AgCu4Pd [F-43m, #216] by PBEsol => cell volume V 308.6 Å³, number of atoms in the cell 24, volume per atom 12.86 Å³
cadmium metastannate (CdSnO3) [R3c, #161] by MACE-MPA-0 (machine-learned potential) => cell volume V (hexagonal axes) 385.3 Å³, number of atoms in the cell 30
RhCoTiSi [Cmmm, #65] by r2SCAN => cell volume V (32 atoms) 403.3 Å³
VZrN2 [P4/mmm, #123] by PET-OMat-S (machine-learned potential) => cell volume V (Z = 1) 43.00 Å³
AlLuCs2O4 [Pca21, #29] by r2SCAN => cell volume V (Z = 8) 1260 Å³
NaRaSF [P4/nmm, #129] by MS-PBEl => cell volume V 196.9 Å³, number of atoms in the cell 8, volume per atom 24.61 Å³
Cd2SSe [P3m1] by r2SCAN => cell volume V (4 atoms) 108.6 Å³
Ti16Sr15N32 [P4mm, #99] by r2SCAN => cell volume V 928.6 Å³, number of atoms in the cell 63